Simulation summary

Y2MnO4 in I4/mmm / r²SCAN+U / conventional cell volume: 181.2 Å³ / number of atoms in the cell: 14